First-principles data

crystal & space group & method & result \\
\hline
Mn2Mo3O8 & P63mc & r2SCAN meta-GGA & unit cell volume (26 atoms) 296.1 Å³; volume per atom 11.39 Å³ \\
Nb5 Si3 & I4/mcm & r2SCAN meta-GGA & unit cell volume (32 atoms) 515.5 Å³; volume per atom 16.11 Å³ \\
Ga1 Hf1 Rh2 & Fm-3m & r2SCAN meta-GGA & conventional cell volume 245.3 Å³; number of formula units Z 4 \\
Al2 Se1 Te1 & P6_3mc & r²SCAN+D3(BJ) & volume of the unit cell 224.1 Å³; number of formula units Z 2 \\
RbAlSe2 & I4/mcm & optB88-vdW & volume of the conventional unit cell (Z = 4) 450.8 Å³; volume per atom 28.17 Å³ \\
Au1 Sb1 Sn2 & R3m & r²SCAN+rVV10 & conventional cell volume (hexagonal axes, Z = 3) 379.8 Å³; volume per atom 31.65 Å³ \\
Sb2 Sr1 Zn2 & P-3m1 & DFT (PBEsol) & unit cell volume (5 atoms) 132.5 Å³ \\
AlGa2Ge & P4/mmm & HSE06 hybrid DFT & unit-cell volume 71.64 Å³; number of formula units Z 1 \\
Mg4 S3 Se2 Zn1 & R3m & vdW-DF-cx & unit-cell volume (hexagonal axes) 722.2 Å³; number of formula units Z 3 \\
Co1 Pd1 & Pm-3m & DFT (PBEsol) & volume of the unit cell 25.85 Å³; number of atoms in the cell 2 \\
Br2 Cl1 Cs2 I3 Pb2 & Fmmm & PBE+D3 & cell volume 1826 Å³; number of formula units Z 4 \\
As1 Nb1 P1 Ta1 & Pmm2 & r2SCAN meta-GGA & cell volume V (8 atoms) 133.2 Å³ \\
Ti2Ag3Al3 & Pmmm & r2SCAN meta-GGA & unit cell volume (Z = 1) 130.8 Å³ \\
Cu1 O4 Y2 & I4/mmm & r2SCAN meta-GGA & volume of the unit cell (Z = 2) 171.9 Å³ \\
Cu2 Ga1 In1 Te4 & Fmm2 & PET-OMat-S (machine-learned potential) & conventional cell volume (32 atoms) 948.3 Å³ \\
O5 Pb2 W1 & Cc & r2SCAN meta-GGA & unit-cell volume 485.1 Å³; number of atoms in the cell 32; volume per atom 15.16 Å³ \\